formula; symmetry; theory; result
SrPbGeO4; P2_12_12_1; r²SCAN; "unit cell volume 438.5 Å³; number of formula units Z 4; volume per atom 15.66 Å³"
CsRbF4; I4_1/amd; PBEsol; "cell volume 904.8 Å³; number of formula units Z 8; volume per atom 18.85 Å³"
Cd2WNbN4; P-6m2; PET-OMat-S (machine-learned potential); unit-cell volume (Z = 1) 94.88 Å³
Co3Sn2AgIn2; R3m; PET-OMat-S (machine-learned potential); volume of the conventional unit cell (hexagonal axes, 24 atoms) 419.1 Å³
PbCaZrRuO6; F-43m; PBE; volume of the conventional unit cell (40 atoms) 529.4 Å³
NaO3I; P2_13; PBE+D4; "cell volume V 322.5 Å³; number of atoms in the cell 20"
Mg6AuAg; I4/mmm; PBEsol; unit cell volume (Z = 2) 306.0 Å³
NaNbO3; Pm-3m; MACE-MPA-0 (machine-learned potential); cell volume (Z = 1) 64.41 Å³
Ba2Cd(BO3)2; C2/m; r²SCAN; "volume of the unit cell 298.3 Å³; number of formula units Z 2"
Al2CS; P3m1; PET-OMat-S (machine-learned potential); "unit-cell volume 62.81 Å³; number of formula units Z 1; volume per atom 15.70 Å³"
CuIr2; P-3m1; PET-OMat-S (machine-learned potential); "unit cell volume (Z = 1) 41.45 Å³; volume per atom 13.82 Å³"
Si3O4; P4/nmm; r²SCAN; "unit cell volume 521.4 Å³; number of atoms in the cell 28"